Calculated properties

crystal; space group; functional; lowest zone-center optical phonon frequency (negative if imaginary) [1/cm]
BaPb2SnTe4; P4/mmm, No. 123; DFT-HSE06; -57.27